compound  symmetry  theory  remark  TO phonon at Γ [cm⁻¹]  observed
ZrSnS3  Pnma  HSEsol  the highest polar mode's  347  -
rock-salt NaF  -  SCAN  -  276  zone-centre TO phonon 244 cm⁻¹ (cubic)